Simulation summary

We ran DFT (r2SCAN) on Pd5Cu4Au4 in I4/m and found that its unit-cell volume is 383.0 Å³ and its number of atoms in the cell is 26.
When HgZnSSe in P3m1, No. 156 is calculated with DFT-PBEsol, the unit-cell volume (4 atoms) is 95.56 Å³.